Computed values

Compound, Space group, Functional, Remark, Net moment [μB/formula unit]
AgCo3Ir2, #156, OFR2, another spin order may be lower, 6.32
Mn2CaO4, #57, r2SCAN+U, -, 0.00
CoMo3, #223, PBEsol+SOC, -, 1.38
ReMo2Ba4O12, #166, r2SCAN+U, -, 0.00